DFT results

* LaZrSb (P4/nmm): r2SCAN+rVV10 plasma frequency 3.16 eV, rms Fermi velocity 4.55 ×10⁵ m/s, resistivity times mean free path 23.1 ×10⁻¹⁶ Ω m², lowest plasma frequency 1.78 eV, highest plasma frequency 3.67 eV, resistivity times mean free path along best axis 17.2 ×10⁻¹⁶ Ω m²
* LaPtSn (P-6m2), -2.4% biaxial strain in the (11-20) plane: HSEsol lowest optical phonon at the zone centre (negative if imaginary) 89.19 cm⁻¹
* Ba5Y8Mn4O21 (I4/m): r2SCAN meta-GGA bulk modulus 125 GPa
* Fr2RbFeF6 (Fm-3m): r2SCAN+U mean spins with what they induce (Fe) 5 μB
* NaBa4Bi3O12 (Im-3m), CB electrons: r2SCAN + SOC Seebeck coefficient at 600 K (doping 1e+18 per cm³) -443 μV/K, Seebeck coefficient at 600 K (doping 1e+19 per cm³) -250 μV/K, Seebeck coefficient at 600 K (doping 1e+20 per cm³) -93 μV/K
* (0 0 1) Ba2AlGe2 surface (C2/m): r2SCAN meta-GGA adsorption energy of whole NH3 in r2SCAN -0.59 eV
* LaYNi2Si4 (Amm2): r2SCAN meta-GGA interband ε2 (3 eV) 13, interband ε2 (5 eV) 10
* Hf2Ti3Bi (Fmmm): r2SCAN meta-GGA net moment 0.00 μB/atom
* BaPr2FeS5 (I4/mcm): r2SCAN meta-GGA band centre from the valence band top (filled shells, S 3p) -3.41 eV
* Ba2Ag5CmS6 (C2/m): HSE06 hybrid DFT theoretical band gap 2.27 eV
* SrN2O6(100) with a RuAl2(101) overlayer: r2SCAN+rVV10 work of separation 1.68 J/m², shortest distance across 1.78 Å, interface dipole -0.24 eV
* Ti4Rh5Zn (P4/mmm): r2SCAN meta-GGA field gradient Vzz (Zn) -1.07 ×10²¹ V/m², field gradient's asymmetry (Zn) 0.00, quadrupole coupling size (Zn) 3.16 MHz, highest NQR line (Zn) 0.948 MHz
* (10-11) LaPt5 surface (P6/mmm), outermost layer half a layer of Pt, subsurface LaPt2: r2SCAN meta-GGA work function 4.21 eV
* SrCuRuGe2 (I-4m2): r2SCAN meta-GGA density 6.957 g/cm³, mean distance to the nearest neighbour 2.609 Å, lattice constant a 4.128 Å, lattice constant c 11.13 Å, mean distance from the Cu site to its 4 nearest neighbours 2.444 Å
* Co3Pt5 (P4/mmm): MEAM (force field) volume 13.9 Å³/atom
* Tl2ThTe3 (C2/m): r2SCAN+rVV10 energy above hull 0.0 meV/atom, cohesive energy 4.02 eV/atom, density 7.68 g/cm³, formation energy with spin-orbit coupling -0.882 eV/atom